According to DFT-PBEsol, the calcium cobalt oxide Ca₂CoO₃ (C2/m) (remark: not the ground state) has a cell volume V of 143.4 Å³, a number of formula units Z of 2 and a volume per atom of 11.95 Å³. At the r2SCAN+rVV10 level, the lithium actinium chloride LiAcCl₄ (I4₁/a) shows a unit cell volume of 621.1 Å³ and a number of atoms in the cell of 24. According to PET-OMat-S (machine-learned potential), LaPt₂Zn₄ intermetallic (P4₂/mnm) has a volume of the conventional unit cell (14 atoms) of 254.0 Å³. According to DFT (r2SCAN), Cu₄In₃Sn₃ intermetallic (P3m1) has a cell volume V (Z = 1) of 201.4 Å³. At the DFT (r2SCAN) level, Li2YbPb (Fm-3m) shows a unit cell volume of 334.9 Å³ and a number of atoms in the cell of 16. According to DFT-PBE, SiSn (F4̄3m) has a unit cell volume (8 atoms) of 223.3 Å³ and a volume per atom of 27.91 Å³. At the MACE-MPA-0 (machine-learned potential) level, LaYSbO₂ (I4mm) shows a unit cell volume (10 atoms) of 213.1 Å³ and a volume per atom of 21.31 Å³. At the DFT (LDA) level, cesium strontium bromide (Pnma) shows a volume of the conventional unit cell (Z = 4) of 693.6 Å³ and a volume per atom of 34.68 Å³. According to DFT (r2SCAN), ferroelectric lithium metatantalate has a conventional cell volume (hexagonal axes, Z = 6) of 315.3 Å³. At the DFT-PBEsol level, the yttrium lithium silicide YLiSi (P6̄2m) shows a unit cell volume (Z = 3) of 175.4 Å³. At the DFT (r2SCAN) level, ZrTaMn₂ intermetallic (Cmmm) shows a unit cell volume of 120.5 Å³ and a number of atoms in the cell of 8. According to r2SCAN+U, the lithium iron oxide Li₂FeO₃ (Fddd) has a cell volume of 821.8 Å³, a number of atoms in the cell of 96 and a volume per atom of 8.560 Å³.